Calculated properties

At the DFT (PBEsol) level, V<sub>4</sub>C<sub>2</sub>AsSe [#187] shows a softest optical mode frequency at q = 0 (negative if unstable) of 124.3 cm^-1, a phonon resistivity ρ<sub>ph</sub> perpendicular to c at room temperature of 37.45 uOhm cm, a c-axis resistivity due to electron-phonon scattering at room temperature of 33.63 uOhm cm, a λ of 0.554 and an electron mean free path (EMFP) at room temperature of 3.442 nm.
According to r2SCAN meta-GGA, AlNb<sub>3</sub>P<sub>6</sub>O<sub>24</sub> [#146] has an in-plane (ab) hole effective mass of 7.2 m0 and a hole effective mass along the c axis of 14 m0.
According to r2SCAN meta-GGA, the (10-11) surface of Al<sub>3</sub>Rh<sub>4</sub>Hf [#166] (terminated by a half-occupied layer of Al, with Rh and Al beneath) has a vacuum work function of 4.28 eV.
At the r2SCAN meta-GGA level, InPtBa<sub>2</sub>O<sub>6</sub> [#225] shows a Pt-projected spin moment magnitude from a calculation with spin-orbit coupling of 0.12 μ_B and a net spin magnetisation including spin-orbit coupling of 0.35 μB per formula unit.
At the PET-MAD-S 1.6 (machine-learned potential) level, HgNa<sub>2</sub>K<sub>2</sub>As<sub>2</sub> [#166] shows a volume of 33.5 A^3/atom.
According to r2SCAN meta-GGA, La6ScMg [#123] has a heat of formation of 0.00 eV per atom.
According to r2SCAN+rVV10, CsCeAgS3 [#63] has a number of 5p electrons per cesium atom in filled states of 6.0, a band center ε_5p − E<sub>VBM</sub> of occupied Cs states of -7.65 eV, a number of 4d electrons per silver atom in filled states of 9.8, a band center ε_4d − E<sub>VBM</sub> of occupied Ag states of -3.53 eV, a number of 5d electrons per cerium atom in filled states of 2.2 and a number of 4f electrons per cerium atom in filled states of 1.0.
According to MACE-MPA-0 (machine-learned potential), Al<sub>2</sub>AgTe<sub>3</sub>I [#8] has a softest optical mode frequency at q = 0 (negative if unstable) of 26.34 cm^-1.
At the DFT (PBEsol) level, LaCsSeTe [R3m] shows a m<sub>h</sub>* (harmonic average over directions) of 0.548 m0.
At the r2SCAN meta-GGA level, clinobarylite (Be<sub>2</sub>BaSi<sub>2</sub>O<sub>7</sub>) shows an energy above hull (E<sub>hull</sub>) of 0.0 meV per atom, a cohesive energy of 6.40 eV per atom and a crystallographic density D<sub>x</sub> of 4.01 g/cc. In experiments on Be2BaSi2O7 (barylite, Pna21), the density is 4.046 g/cm³.
At the r2SCAN meta-GGA level, BiFeOTe2 [P1] (remark: metallic, and in good metals electrons carry most of the heat) shows a K/μ of 1.74, a longitudinal sound velocity v<sub>L</sub> of 2.60 km/s, a shear-wave speed c<sub>s</sub> of 1.48 km/s, an average speed of sound of 1.65 km/s, a T<sub>D</sub> of 172 K and a minimum lattice thermal conductivity of 0.38 W m⁻¹ K⁻¹.
At the BLYP level, Al<sub>2</sub>Ba<sub>3</sub>O<sub>6</sub> [#139] (remark: doubtful: it includes the strain energy of another functional's geometry) shows a heat of formation of -2.83 eV per atom. In the lab, Al2Ba3O6 (Pa-3) shows a formation enthalpy of -845.58 kcal/mol (298 K).
According to r2SCAN + spin-orbit coupling, conduction electrons in CoPSe [#61] (remark: The undoped crystal's own electrons and holes change the coefficient by 10 μV/K or more up to 10¹⁹ per cm³ at 900 K, and the second set's often at heavier doping and lower temperature too. Those values hang on the gap, and on giving electrons and holes the same relaxation time. r2SCAN usually makes a gap too narrow) has a highest power factor normalised by the relaxation time at room temperature with a Seebeck coefficient of magnitude no less than 100 microvolts per K of 12 ×10¹⁰ W/(m K² s).
According to r2SCAN meta-GGA, the (010) surface of IrCaO<sub>4</sub> [#14] (5.1 Å film) has a surface electron affinity (EA) of 5.28 eV.
According to r2SCAN meta-GGA, Tm2O3 [C2/m] has a r2SCAN-BTE phonon thermal conductivity at room temperature, maximised over all directions of 5.93 W m⁻¹ K⁻¹.
According to PET-OMat-S (machine-learned potential), In<sub>2</sub>Ag<sub>3</sub>Ni [#164] has a softest optical mode frequency at q = 0 (negative if unstable) of 57.03 cm^-1.
At the r2SCAN meta-GGA level, Rh<sub>2</sub>La<sub>2</sub>GeSi [#99] shows an average QTAIM charge of La of 1.27 e, an average QTAIM charge of Rh of -0.83 e, an average QTAIM charge of Ge of -0.62 e and an average QTAIM charge of Si of -0.26 e.
According to r2SCAN meta-GGA, Ga<sub>9</sub>Ca<sub>3</sub>Ge<sub>2</sub> [#71] has a hyperbolic bandwidth of 0.00 eV and an average imaginary part of the interband relative permittivity (800–2500 nm) of 58.
According to Boltzmann transport in two models of scattering (r2SCAN's bands fitted to HSE06's, with spin-orbit coupling), CuBiTe<sub>2</sub> [#156] (temperature: 600, bands: hse06, doping: 19) has a two-signed thermoelectric power at T = 600 K of 0.0 uV/K.
According to r2SCAN meta-GGA, Rh<sub>5</sub>Zr<sub>2</sub>Ge [#55] (remark: metallic, and in good metals electrons carry most of the heat) has a K/μ of 2.30, a longitudinal sound velocity v<sub>L</sub> of 5.71 km/s, a shear-wave speed c<sub>s</sub> of 3.00 km/s, an average speed of sound of 3.35 km/s, a T<sub>D</sub> of 402 K and a minimum lattice thermal conductivity of 1.1 W m⁻¹ K⁻¹.
At the r2SCAN+rVV10 level, Rb3LiU2S6 (rubidium lithium uranium sulfide) [C2/m] shows a μ_U of 1.94 μ_B.
At the HSE06 + spin-orbit coupling level, mobile holes (h⁺) in C<sub>6</sub>H<sub>5</sub>NO<sub>7</sub>PbS [#2] shows a peak thermoelectric power factor per relaxation time at room temperature of 10 ×10¹⁰ W/(m K² s), a peak thermoelectric power factor per relaxation time at 600 K of 14 ×10¹⁰ W/(m K² s) and a peak thermoelectric power factor per relaxation time at 900 K of 14 ×10¹⁰ W/(m K² s).
According to DD-r2SCANH, Al<sub>4</sub>B<sub>6</sub>O<sub>15</sub> [#146] has a DD-r²SCANH direct–fundamental gap difference E<sub>g</sub>,dir − E<sub>g</sub> of 0.19 eV.
According to strained cells' levels (r2SCAN, without spin-orbit coupling), ZnCu<sub>2</sub>SiTe<sub>4</sub> [#82] (temperature: 600, bands: hse06, carriers: electrons, doping: 19) has a CBM deformation potential E<sub>def</sub> of 3.8 eV.